Zn7Au5 (C2/m) was studied in r2SCAN meta-GGA, where its ρλ along the worst axis equals 19.6 ×10⁻¹⁶ Ω m².
Cu2Co2Ca3P4 (P-3m1) was studied in r2SCAN meta-GGA, where its ρλ along the worst axis equals 289 ×10⁻¹⁶ Ω m².
Pt3La3Ge (C2/m) was studied in r2SCAN meta-GGA, where its ρλ along the worst axis equals 30.6 ×10⁻¹⁶ Ω m².
Within r2SCAN meta-GGA, Pd5HfSc2 (Pbam) is found to have a ρλ along the worst axis of 19.3 ×10⁻¹⁶ Ω m².
Zr6PtSb2 (P-62m) was studied in r2SCAN meta-GGA, where its ρλ along the worst axis equals 53.2 ×10⁻¹⁶ Ω m².
Within r2SCAN meta-GGA, Co3Si4 (Pnma) is found to have a ρλ along the worst axis of 80.8 ×10⁻¹⁶ Ω m².
Within r2SCAN meta-GGA, Al2Pt8Ta (C2/m) is found to have a ρλ along the worst axis of 27.9 ×10⁻¹⁶ Ω m².
Cu4EuP3 (P4/mmm) was studied in r2SCAN meta-GGA, where its ρλ along the worst axis equals 20.7 ×10⁻¹⁶ Ω m² and its spin polarisation of the current equals -1 %.
FePdCu (C2/m) was studied in r2SCAN meta-GGA, where its ρλ along the worst axis equals 13.2 ×10⁻¹⁶ Ω m² and its spin polarisation of the current equals 59 %.
MoGaAl (P1) was studied in r2SCAN meta-GGA, where its ρλ along the worst axis equals 57.5 ×10⁻¹⁶ Ω m².
Within r2SCAN+rVV10, SnIn9Te6 (I4/m) is found to have a ρλ along the worst axis of 85.8 ×10⁻¹⁶ Ω m².
InTaRh2 (P4/mmm) was studied in r2SCAN meta-GGA, where its ρλ along the worst axis equals 10.8 ×10⁻¹⁶ Ω m².